Computed values

Sr2SmSbO6 (P21/c), Sm vacancy
functional: r²SCAN with HSE06 band edges
unpaired electrons outside 4f shells (charge +3): 0.00
unpaired electrons outside 4f shells (charge +1): 0.00
unpaired electrons outside 4f shells (charge 0): 1
unpaired electrons outside 4f shells (charge -1): 0.00
unpaired electrons outside 4f shells (charge -2): 1
unpaired electrons outside 4f shells (charge -3): 0.00

cubic Ca6HfO8 (No. 225), Ca-site Pm (PmCa)
functional: r²SCAN with HSE06 band edges
remark: further charges may be stable
unpaired electrons outside 4f shells (charge +1): 0.00
unpaired electrons outside 4f shells (charge 0): 1